Calculated properties

Task: estimate the Boltzmann equation in PET-MAD, on a structure that the potential relaxed and DFT didn't result for Tl2BeSnTe4 [I-42m] (temperature: 300).
Answer: mean ratio of phonon linewidth to phonon frequency at 300 K from the Boltzmann equation with MLIP force constants 21.26 %

Q: What does r²SCAN give for ThB₄O₈ [C2/c] (for T = 300 K)?
A: The 50% thermal conductivity accumulation frequency is 81 cm^-1 and the 90% thermal conductivity accumulation frequency is 414 cm^-1.

Q: What does r²SCAN give for La₂CuZn₄Al₃ [P-4m2]?
A: The stiffness matrix element C11 is 148 GPa, the stiffness matrix element C12 is 27.6 GPa, the stiffness matrix element C13 is 60.4 GPa, the stiffness matrix element C33 is 115 GPa, the stiffness matrix element C44 is 50.4 GPa and the stiffness matrix element C66 is 39.2 GPa.

Q: What does r²SCAN give for Tl2PbIn2S5 [Cm]?
A: The total magnetic moment per atom is 0.00 μB per atom.

Q: What does r2SCAN+U give for colquiriite-type LiCaCrF₆?
A: The rms vibrational amplitude of lithium in the c direction at 298 K is 0.140 angstrom, the rms vibrational amplitude of lithium in a direction perpendicular to c at 298 K is 0.112 angstrom, the rms vibrational amplitude of calcium in the c direction at 298 K is 0.081 angstrom, the rms vibrational amplitude of calcium in a direction perpendicular to c at 298 K is 0.093 angstrom, the rms vibrational amplitude of chromium in the c direction at 298 K is 0.085 angstrom and the rms vibrational amplitude of chromium in a direction perpendicular to c at 298 K is 0.078 angstrom.

Task: estimate the r2SCAN + SOC result for electrons in Mg₃TeO₆ [R-3].
Answer: peak τ-scaled power factor σS²/τ at 300 K 2.7 ×10¹⁰ W/(m K² s), peak τ-scaled power factor σS²/τ at 600 K 7.4 ×10¹⁰ W/(m K² s) and peak τ-scaled power factor σS²/τ at 900 K 13 ×10¹⁰ W/(m K² s)

Task: estimate the CCSD(T) embedded in RPA+ result for Pt migration by the interstitial mechanism in Ga2O3 (β-phase, charge 0) (remark: this method missed its lab check).
Answer: activation energy for migration along [0 1 0] 0.95 eV

Q: What does r²SCAN give for Nb₂VRu₉ [P4/mmm]?
A: The wavelength at the reflectance minimum is 600 nm and the R at the reflectance dip is 64 %.